{"compound": "orthorhombic WO2", "space_group": "Pnma", "method": "r2SCAN", "volume of the conventional unit cell (36 atoms) [Å³]": 391.0}
{"compound": "CoGeTe", "space_group": "Pbca", "method": "r2SCAN", "volume of the conventional unit cell [Å³]": 425.8, "number of formula units Z": 8, "volume per atom [Å³]": 17.74}
{"compound": "B1 strontium monoxide", "method": "LDA", "conventional cell volume [Å³]": 130.0, "number of formula units Z": 4}
{"compound": "CuPd4Y", "space_group": "I4/mmm, No. 139", "method": "r2SCAN", "cell volume (Z = 4) [Å³]": 381.4, "volume per atom [Å³]": 15.89}
{"compound": "AlAuNd", "space_group": "Pnma, No. 62", "method": "r2SCAN", "volume of the conventional unit cell [Å³]": 266.5, "number of formula units Z": 4, "volume per atom [Å³]": 22.21}
{"compound": "alpha-tellurium(IV) oxide", "method": "r2SCAN", "unit cell volume [Å³]": 179.2, "number of formula units Z": 4}
{"compound": "AlIn5Sb2As4", "space_group": "Pmm2, No. 25", "method": "r2SCAN", "unit cell volume (12 atoms) [Å³]": 355.2}
{"compound": "ScRhCoSi2", "space_group": "I-4m2", "method": "SevenNet-0 (machine-learned potential)", "cell volume V (10 atoms) [Å³]": 147.5}
{"compound": "Zn5Hg2S6Se", "space_group": "R3m, No. 160", "method": "WC", "conventional cell volume (hexagonal axes, Z = 3) [Å³]": 908.1}
{"compound": "Cu3W", "space_group": "P4/mmm, No. 123", "method": "MACE-MPA-0 (machine-learned potential)", "conventional cell volume [Å³]": 51.76, "number of atoms in the cell": 4}
{"compound": "BaLiTeF", "space_group": "P4/nmm, No. 129", "method": "r2SCAN+rVV10", "cell volume V [Å³]": 194.6, "number of formula units Z": 2}
{"compound": "Ga3O2N", "space_group": "Cmce, No. 64", "method": "r2SCAN", "unit cell volume (Z = 8) [Å³]": 626.4}
{"compound": "C8H6EuNO8", "space_group": "P-1, No. 2", "method": "r2SCAN+rVV10", "unit cell volume (Z = 2) [Å³]": 510.7}
{"compound": "GaZnSrBa", "space_group": "F-43m, No. 216", "method": "r2SCAN", "unit cell volume [Å³]": 505.9, "number of formula units Z": 4}
{"compound": "Ga2NP", "space_group": "P3m1, No. 156", "method": "PBE", "volume of the unit cell (Z = 1) [Å³]": 64.58}
{"compound": "yttrium hexaboride", "space_group": "Pm-3m, No. 221", "method": "MACE-MPA-0 (machine-learned potential)", "unit cell volume (7 atoms) [Å³]": 69.64, "volume per atom [Å³]": 9.948}
{"compound": "Mg2AsBr", "space_group": "R3m", "method": "PET-OMat-S (machine-learned potential)", "volume of the conventional unit cell (hexagonal axes, 12 atoms) [Å³]": 359.1}
{"compound": "Pd15P2", "space_group": "R-3, No. 148", "method": "r2SCAN", "cell volume V (hexagonal axes) [Å³]": 764.0, "number of atoms in the cell": 51}
{"compound": "IrRu3LaSb12", "space_group": "R-3, No. 148", "method": "r2SCAN", "unit cell volume (hexagonal axes) [Å³]": 1222, "number of atoms in the cell": 51, "volume per atom [Å³]": 23.96}
{"compound": "Hf2TaS2Se4", "space_group": "Cm, No. 8", "method": "HSE06+D3(BJ)", "cell volume V (18 atoms) [Å³]": 387.5}
{"compound": "Rb2Li3In3O7", "space_group": "P31m", "method": "r2SCAN", "volume of the unit cell [Å³]": 199.8, "number of atoms in the cell": 15}
{"compound": "NiZnO2", "space_group": "C2/m, No. 12", "method": "r2SCAN+U", "unit cell volume (Z = 10) [Å³]": 378.0}
{"compound": "Sn2In12Mg5", "space_group": "C2/m, No. 12", "method": "r2SCAN", "cell volume V (38 atoms) [Å³]": 958.7, "volume per atom [Å³]": 25.23}
{"compound": "Cr8NiCu3S16", "space_group": "R3m, No. 160", "method": "r2SCAN", "conventional cell volume (hexagonal axes) [Å³]": 1425, "number of atoms in the cell": 84}